DFT results

When Pd12PtCu6 (space group R-3) is calculated with r²SCAN, the mean Bader charge (Pd) is -0.11 e, the mean Bader charge (Pt) is -0.24 e and the mean Bader charge (Cu) is 0.26 e.
When Y3AuAl2 (space group P4/mmm) is calculated with r²SCAN, the mean Bader charge (Y) is 1.49 e, the mean Bader charge (Au) is -1.71 e and the mean Bader charge (Al) is -1.38 e.